Calculated properties

Within r²SCAN+rVV10, double perovskite Cs2CuSbBr6 is found to have a mean Bader basin volume (Cs) of 37.7 Å³, a mean Bader basin volume (Cu) of 12.6 Å³, a mean Bader basin volume (Sb) of 20.6 Å³ and a mean Bader basin volume (Br) of 35.2 Å³.

C9H10Br2N2O3 (P-1) was studied in r²SCAN+rVV10, where its mean Bader basin volume (C) equals 8.3 Å³, its mean Bader basin volume (H) equals 5.7 Å³, its mean Bader basin volume (O) equals 17.6 Å³, its mean Bader basin volume (N) equals 11.9 Å³ and its mean Bader basin volume (Br) equals 33.7 Å³.

Ba2Sc2Mg15 (R-3m) was studied in r2SCAN, where its mean Bader basin volume (Ba) equals 32.7 Å³, its mean Bader basin volume (Sc) equals 21.3 Å³ and its mean Bader basin volume (Mg) equals 25.2 Å³.

Within r²SCAN+rVV10, K3Na3MgBr8 (R-3m) is found to have a mean Bader basin volume (K) of 21.5 Å³, a mean Bader basin volume (Na) of 9.8 Å³, a mean Bader basin volume (Mg) of 6.2 Å³ and a mean Bader basin volume (Br) of 42.7 Å³.

Within r2SCAN, Zr3IrPd2 (Cmmm) is found to have a mean Bader basin volume (Zr) of 14.0 Å³, a mean Bader basin volume (Ir) of 25.0 Å³ and a mean Bader basin volume (Pd) of 21.6 Å³.

Within r2SCAN, Sr3AgAl3Ge2 (P-62m) is found to have a mean Bader basin volume (Sr) of 18.9 Å³, a mean Bader basin volume (Ag) of 29.1 Å³, a mean Bader basin volume (Al) of 20.3 Å³ and a mean Bader basin volume (Ge) of 33.7 Å³.

KZrSe2F (P2_1/m) was studied in r²SCAN+rVV10, where its mean Bader basin volume (K) equals 20.6 Å³, its mean Bader basin volume (Zr) equals 12.8 Å³, its mean Bader basin volume (Se) equals 37.1 Å³ and its mean Bader basin volume (F) equals 16.3 Å³.

Ta2Cr3Ge (P6_3/mmc) was studied in r2SCAN, where its mean Bader basin volume (Ta) equals 15.3 Å³, its mean Bader basin volume (Cr) equals 12.2 Å³ and its mean Bader basin volume (Ge) equals 16.3 Å³.

Within r2SCAN, ScMg3Pt12 (P4/mmm) is found to have a mean Bader basin volume (Sc) of 9.0 Å³, a mean Bader basin volume (Mg) of 4.9 Å³ and a mean Bader basin volume (Pt) of 18.4 Å³.

Within r2SCAN, La2Ni5Pt5 (Pmmm) is found to have a mean Bader basin volume (La) of 19.6 Å³, a mean Bader basin volume (Ni) of 13.0 Å³ and a mean Bader basin volume (Pt) of 19.0 Å³.

ErNiGe2 (Cmcm) was studied in r2SCAN, where its mean Bader basin volume (Er) equals 16.0 Å³, its mean Bader basin volume (Ni) equals 14.2 Å³ and its mean Bader basin volume (Ge) equals 19.3 Å³.

Within r²SCAN+rVV10, Ba3Pd2Bi3 (Cmcm) is found to have a mean Bader basin volume (Ba) of 29.0 Å³, a mean Bader basin volume (Pd) of 26.6 Å³ and a mean Bader basin volume (Bi) of 36.9 Å³.

Within r2SCAN, Rb4SrCd3F12 (Im-3m) is found to have a mean Bader basin volume (Rb) of 26.8 Å³, a mean Bader basin volume (Sr) of 15.7 Å³, a mean Bader basin volume (Cd) of 13.9 Å³ and a mean Bader basin volume (F) of 16.5 Å³.

SrIrO4 (Pbcm) was studied in r2SCAN, where its mean Bader basin volume (Sr) equals 15.6 Å³, its mean Bader basin volume (Ir) equals 10.9 Å³ and its mean Bader basin volume (O) equals 12.2 Å³.

Rb2CuBrCl3 (Aea2) was studied in r²SCAN+U+rVV10, where its mean Bader basin volume (Rb) equals 27.8 Å³, its mean Bader basin volume (Cu) equals 11.0 Å³, its mean Bader basin volume (Br) equals 40.9 Å³ and its mean Bader basin volume (Cl) equals 29.6 Å³.

Within r²SCAN+rVV10, Na3Tl3SnCl8 (R-3m) is found to have a mean Bader basin volume (Na) of 9.3 Å³, a mean Bader basin volume (Tl) of 31.5 Å³, a mean Bader basin volume (Sn) of 22.0 Å³ and a mean Bader basin volume (Cl) of 33.5 Å³.

Within r2SCAN, Hf3Pd2CuAl3 (P-62m) is found to have a mean Bader basin volume (Hf) of 14.4 Å³, a mean Bader basin volume (Pd) of 25.5 Å³, a mean Bader basin volume (Cu) of 23.7 Å³ and a mean Bader basin volume (Al) of 11.4 Å³.

Within r²SCAN+rVV10, InSn4Te5 (R-3m) is found to have a mean Bader basin volume (In) of 24.0 Å³, a mean Bader basin volume (Sn) of 25.5 Å³ and a mean Bader basin volume (Te) of 37.1 Å³.

Within r²SCAN+rVV10, C8H12Br2Se (C2/c) is found to have a mean Bader basin volume (C) of 7.9 Å³, a mean Bader basin volume (H) of 6.3 Å³, a mean Bader basin volume (Se) of 27.5 Å³ and a mean Bader basin volume (Br) of 36.0 Å³.

Cu4Au4Ge (I4/mmm) was studied in r2SCAN, where its mean Bader basin volume (Cu) equals 11.8 Å³, its mean Bader basin volume (Au) equals 18.3 Å³ and its mean Bader basin volume (Ge) equals 14.2 Å³.

Within r2SCAN, HfZr2Sn (P4/mmm) is found to have a mean Bader basin volume (Hf) of 20.5 Å³, a mean Bader basin volume (Zr) of 19.0 Å³ and a mean Bader basin volume (Sn) of 29.7 Å³.

C2H8NO5P (P2_1/c) was studied in r²SCAN+rVV10, where its mean Bader basin volume (C) equals 7.6 Å³, its mean Bader basin volume (H) equals 3.1 Å³, its mean Bader basin volume (P) equals 3.5 Å³, its mean Bader basin volume (O) equals 17.0 Å³ and its mean Bader basin volume (N) equals 15.9 Å³.

BaPt3Ga4 (P4/mmm) was studied in r2SCAN, where its mean Bader basin volume (Ba) equals 24.3 Å³, its mean Bader basin volume (Pt) equals 25.5 Å³ and its mean Bader basin volume (Ga) equals 14.5 Å³.

TbRhSn (P-62m) was studied in r2SCAN, where its mean Bader basin volume (Tb) equals 16.8 Å³, its mean Bader basin volume (Rh) equals 23.1 Å³ and its mean Bader basin volume (Sn) equals 23.0 Å³.

Within r²SCAN+rVV10, RbNaSrCl4 (P2_1/m) is found to have a mean Bader basin volume (Rb) of 27.9 Å³, a mean Bader basin volume (Na) of 9.9 Å³, a mean Bader basin volume (Sr) of 19.3 Å³ and a mean Bader basin volume (Cl) of 36.0 Å³.

Within r2SCAN, Rh2Cu2Zn3 (R-3m) is found to have a mean Bader basin volume (Rh) of 16.4 Å³, a mean Bader basin volume (Cu) of 12.1 Å³ and a mean Bader basin volume (Zn) of 11.1 Å³.

MgCo4Al8 (I4/mmm) was studied in r2SCAN, where its mean Bader basin volume (Mg) equals 5.9 Å³, its mean Bader basin volume (Co) equals 23.4 Å³ and its mean Bader basin volume (Al) equals 9.8 Å³.

Within r2SCAN, Ca4LaIn5 (P4/mmm) is found to have a mean Bader basin volume (Ca) of 15.6 Å³, a mean Bader basin volume (La) of 26.5 Å³ and a mean Bader basin volume (In) of 39.9 Å³.

Within r2SCAN, Pt8Zn2As (P4/mmm) is found to have a mean Bader basin volume (Pt) of 17.0 Å³, a mean Bader basin volume (Zn) of 9.8 Å³ and a mean Bader basin volume (As) of 13.1 Å³.

Within r²SCAN+rVV10, Sc2TeSe2 (Immm) is found to have a mean Bader basin volume (Sc) of 11.0 Å³, a mean Bader basin volume (Te) of 44.0 Å³ and a mean Bader basin volume (Se) of 33.4 Å³.

Within r2SCAN, Fe7Ni5P4 (P1) is found to have a mean Bader basin volume (Fe) of 10.3 Å³, a mean Bader basin volume (Ni) of 10.5 Å³ and a mean Bader basin volume (P) of 13.2 Å³.

Within r2SCAN, Y2TiIr3 (P6_3/mmc) is found to have a mean Bader basin volume (Y) of 14.3 Å³, a mean Bader basin volume (Ti) of 10.3 Å³ and a mean Bader basin volume (Ir) of 23.5 Å³.